Crystal & Symmetry & Functional & Result \\
\hline
LaCoAs3 & C2/m, No. 12 & DFT-PBEsol & unit cell volume (Z = 4) 466.5 Å³ \\
KBiSe2 & Fd-3m, No. 227 & r2SCAN+rVV10 & unit-cell volume (Z = 16) 1900 Å³; volume per atom 29.69 Å³ \\
Tl3VSe4 & I-43m, No. 217 & DFT (LDA) & cell volume 434.1 Å³; number of formula units Z 2 \\
MgCd2ZnSb4 & P2_1, No. 4 & DFT-HSE06 & unit cell volume (16 atoms) 447.0 Å³ \\
InGa5As6 & P3m1, No. 156 & DFT-PBEsol & volume of the conventional unit cell (12 atoms) 282.8 Å³ \\
Pt2CoNiAl4 & P4mm, No. 99 & DFT-r2SCAN & unit-cell volume 103.6 Å³; number of formula units Z 1 \\
BaCu2Se2 & I4/mmm & DFT-r2SCAN & volume of the conventional unit cell 215.2 Å³; number of atoms in the cell 10 \\
PtNO2F6 & Cmmm & rev-vdW-DF2 & cell volume V 258.2 Å³; number of formula units Z 2 \\
Gd6C2O5 & R-3m, No. 166 & DFT-r2SCAN & cell volume (hexagonal axes) 601.0 Å³; number of atoms in the cell 39 \\
β-Cu2V2O7 & C2/c, No. 15 & DFT-r2SCAN & cell volume V (44 atoms) 584.8 Å³; volume per atom 13.29 Å³ \\
TiW2O7 & P21/c & r2SCAN+U+rVV10 & volume of the conventional unit cell (Z = 4) 450.8 Å³ \\
Heusler Ni2VSn & Fm-3m & r2SCAN0 & cell volume 218.7 Å³; number of formula units Z 4 \\
orthorhombic Ni3Sb & - & MACE-MPA-0 (machine-learned potential) & volume of the conventional unit cell (Z = 2) 102.9 Å³ \\
CoGe2 & Cmce, No. 64 & DFT-r2SCAN & volume of the unit cell 339.3 Å³; number of atoms in the cell 24 \\
Li3Fe2Cl8 & C2/m & r2SCAN+U & unit cell volume 559.5 Å³; number of atoms in the cell 26; volume per atom 21.52 Å³ \\
K3W4O12 & P4/mmm, No. 123 & DFT-r2SCAN & unit cell volume 236.0 Å³; number of formula units Z 1; volume per atom 12.42 Å³ \\
MnCo3 & P4/mmm & MEAM (force field) & cell volume V 89.68 Å³; number of formula units Z 2 \\
RbAg2AuSe2 & C2/m, No. 12 & DFT-r2SCAN & unit cell volume 368.5 Å³; number of formula units Z 2 \\
Zn4Sb2S & I4/mmm & N12 & unit-cell volume 301.0 Å³; number of formula units Z 2; volume per atom 21.50 Å³ \\
Mn2ZnN & Cmcm, No. 63 & DFT-r2SCAN & volume of the conventional unit cell (Z = 4) 188.3 Å³ \\
skutterudite LaFe4As12 & - & DFT-r2SCAN & cell volume V 573.2 Å³; number of formula units Z 2 \\
α-cristobalite GeO2 & P41212 & DFT-PBE & volume of the unit cell 189.7 Å³; number of atoms in the cell 12 \\
Cs2Ni2O3 & C2/m, No. 12 & DFT-HSE06 & conventional cell volume 365.3 Å³; number of formula units Z 2; volume per atom 26.09 Å³ \\
La6AsSe5 & C2/m, No. 12 & r2SCAN+rVV10 & unit cell volume 679.9 Å³; number of formula units Z 2; volume per atom 28.33 Å³ \\